| Formula | Symmetry | Theory | Result | lab value |
|---|---|---|---|---|
| Rh3IrPt2 | P4/mmm | DFT (r2SCAN) | energy above hull 7 meV/atom; cohesive energy 5.84 eV/atom; states at Fermi level 1.15 per eV per atom; unenhanced Sommerfeld coefficient 16.26 mJ/(mol K²); density 17.18 g/cm³; formation energy with spin-orbit coupling -0.043 eV/atom | - |
| Co2EuCeGe2C | Cm, no. 8 | DFT (r2SCAN) | energy above hull 12 meV/atom; cohesive energy 4.93 eV/atom; states at Fermi level 0.54 per eV per atom; unenhanced Sommerfeld coefficient 8.89 mJ/(mol K²); density 7.73 g/cm³ | - |
| Pb3NbTi2Mg6 | C2/m, no. 12 | PBEsol+DMFT | electronic heat capacity coefficient γ 26.89 mJ/(mol K²) | - |
| TiAl2O5 | P-1, no. 2 | a learned potential, harmonic, on a structure that the potential relaxed and DFT didn't | ratio of the lowest phonon gap's upper edge to its lower (1 if there is no gap) by a learned potential 1; zero-point energy by a learned potential 87.0 meV per atom; vibrational entropy at 298 K by a learned potential 102.4 J/(mol K) | TiAl2O5 (Cmcm): standard entropy 109.7 J/(mol K) (298 K) |
| Mo3Ag | Pm-3n | PBEsol+DMFT | electronic heat capacity coefficient γ 7.612 mJ/(mol K²) | - |
| MoZr2C2N | P-3m1, no. 164 | PBEsol+DMFT | electronic heat capacity coefficient γ 5.352 mJ/(mol K²) | - |
| BaAg3In | I4mm | DFT (r2SCAN) | energy above hull 46 meV/atom; cohesive energy 2.86 eV/atom; states at Fermi level 0.40 per eV per atom; unenhanced Sommerfeld coefficient 4.75 mJ/(mol K²); density 7.30 g/cm³ | - |
| BaLa2Cr2O7 | I4/mmm | r2SCAN+U | isochoric heat capacity (50 K) 40 J/(mol K); isochoric heat capacity (100 K) 107 J/(mol K); isochoric heat capacity (200 K) 199 J/(mol K); isochoric heat capacity (298 K) 242 J/(mol K); isochoric heat capacity (600 K) 282 J/(mol K); isochoric heat capacity (1000 K) 293 J/(mol K) | - |